Calculated properties

| compound | symmetry | theory | unit cell volume (16 atoms) [Å³] | volume per atom [Å³] |
|---|---|---|---|---|
| Ti3W5 | I-4m2 | PET-OMAD-S (machine-learned potential) | 249.5 | 15.60 |